Simulation summary

Compound	Space group	Theory	Remark	Total spin moment per formula unit [μB]
Co3RuNi4Si4	Pm	GGA-PBEsol	another spin order may be lower	1.10